Calculated properties

derived from AMSET without the carriers' screening of phonons (r²SCAN's bands fitted to HSE06's, with spin-orbit coupling), and from the phonons' Boltzmann equation (r²SCAN) gives KNaTe (Pnma, #62) a peak n-type ZT at 600 K with the lattice thermal conductivity scaled from 300 K of 0.146.
derived from AMSET without the carriers' screening of phonons (r²SCAN's bands fitted to HSE06's, with spin-orbit coupling), and from the phonons' Boltzmann equation (r²SCAN+rVV10) predicts that InGeSe<sub>3</sub> (R-3, #148) (temperature: 300) has a peak n-type ZT at 600 K with the lattice thermal conductivity scaled from 300 K of 0.181.